Calculated properties

Crystal & Space group & Method & Remark & Energy of mixing ΔE_mix (reference states: Ba₃In₂P₄ and Ba₃In₂As₄, both in space group C2/c) [meV/atom] \\
\hline
Ba₃In₂As₃P & C2 & DFT-LDA & doubtful: it includes the strain energy of another functional's geometry & -6.779 \\